{"compound": "Na₂AuBi intermetallic", "space_group": "Cmcm, orthorhombic", "method": "r²SCAN+rVV10", "nearest-neighbour bond length d(Au–Bi) [Å]": 2.77, "nearest-neighbour bond length d(Na–Bi) [Å]": 3.17}
{"compound": "PbTc2O3F6", "space_group": "P-3m1", "method": "DFT-r2SCAN", "nearest-neighbour bond length d(Tc–O) [Å]": 1.83, "nearest-neighbour bond length d(Tc–F) [Å]": 1.96, "nearest-neighbour bond length d(Pb–F) [Å]": 2.41}